strained cells' levels (r2SCAN, without spin-orbit coupling) gives Cd3Zn2TeSe4 (Imm2) a CBM deformation potential E$_{def}$ of 4.9 eV. strained cells' levels (r2SCAN, without spin-orbit coupling) gives Te4S (C2) a CBM deformation potential E$_{def}$ of 2.0 eV. strained cells' levels (r2SCAN, without spin-orbit coupling) predicts that tetragonal PbGaSbO$_6$ (#102) (temperature: 300, bands: hse06, carriers: electrons, doping: 19) has a CBM deformation potential E$_{def}$ of 8.9 eV.